Task: estimate the r²SCAN result for Y2RuPtAl4 (space group Amm2).
Answer: elastic constant (C44) 29.0 GPa, elastic constant (C55) 52.4 GPa and elastic constant (C66) 86.6 GPa

Q: What does r²SCAN give for Ca₃Ni₄Ga₂ (space group C2/m)?
A: The elastic constant (C11) is 100 GPa, the elastic constant (C12) is 41.5 GPa, the elastic constant (C13) is 42.4 GPa, the elastic constant (C22) is 151 GPa, the elastic constant (C23) is 61.5 GPa and the elastic constant (C33) is 118 GPa.

Q: What does r2SCAN+rVV10 give for Mg₆BiSb (space group Amm2) (remark: elastically unstable)?
A: The elastic constant (C11) is 64.9 GPa, the elastic constant (C12) is 37.9 GPa, the elastic constant (C13) is 26.6 GPa, the elastic constant (C22) is 84.2 GPa, the elastic constant (C23) is 19.8 GPa and the elastic constant (C33) is 27.3 GPa.

Task: estimate the r²SCAN result for Cu₂InSe₃ (space group Cc).
Answer: elastic constant (C11) 101 GPa, elastic constant (C12) 50.6 GPa, elastic constant (C13) 46.5 GPa, elastic constant (C22) 99.1 GPa, elastic constant (C23) 47.4 GPa and elastic constant (C33) 103 GPa

Q: What does r2SCAN+rVV10 give for CaGa₂I₈ (space group C2/m) (remark: elastically unstable)?
A: The elastic constant (C44) is -0.9 GPa, the elastic constant (C55) is 3.9 GPa, the elastic constant (C66) is 1.1 GPa, the elastic constant (C15) is 1.1 GPa, the elastic constant (C25) is -0.2 GPa and the elastic constant (C35) is 2.5 GPa.

Task: estimate the r²SCAN result for MgZn2WO6 (space group R3).
Answer: elastic constant (C15) 1.3 GPa

Q: What does r²SCAN give for V6Mo5Pd (space group Immm)?
A: The elastic constant (C11) is 348 GPa, the elastic constant (C12) is 144 GPa, the elastic constant (C13) is 205 GPa, the elastic constant (C22) is 413 GPa, the elastic constant (C23) is 143 GPa and the elastic constant (C33) is 353 GPa.

Q: What does r²SCAN give for Hf₂TiNi₂Pd₂As₄ (space group Pm)?
A: The elastic constant (C44) is 70.8 GPa, the elastic constant (C55) is 57.5 GPa, the elastic constant (C66) is 71.4 GPa, the elastic constant (C15) is 4.8 GPa, the elastic constant (C25) is 2.2 GPa and the elastic constant (C35) is 4.1 GPa.

Task: estimate the r2SCAN+rVV10 result for KEuGeS₄ (space group P2₁).
Answer: elastic constant (C44) 9.8 GPa, elastic constant (C55) 14.2 GPa, elastic constant (C66) 15.7 GPa, elastic constant (C15) -8.5 GPa, elastic constant (C25) -2.2 GPa and elastic constant (C35) 1.3 GPa

Task: estimate the r²SCAN result for ZrTa2Rh (space group P4mm).
Answer: elastic constant (C11) 251 GPa, elastic constant (C12) 191 GPa, elastic constant (C13) 143 GPa, elastic constant (C33) 238 GPa, elastic constant (C44) 80.7 GPa and elastic constant (C66) 79.2 GPa

Q: What does r²SCAN give for barium calcium carbonate (space group P2₁/m)?
A: The elastic constant (C44) is 33.9 GPa, the elastic constant (C55) is 23.8 GPa, the elastic constant (C66) is 30.5 GPa, the elastic constant (C15) is 1.2 GPa, the elastic constant (C25) is -5.8 GPa and the elastic constant (C35) is -6.7 GPa.

Q: What does r²SCAN give for Mg₂VO₃(PO₄) (space group Cm)?
A: The elastic constant (C44) is 82.3 GPa, the elastic constant (C55) is 57.3 GPa, the elastic constant (C66) is 46.4 GPa, the elastic constant (C15) is 18.3 GPa, the elastic constant (C25) is 12.6 GPa and the elastic constant (C35) is 4.5 GPa.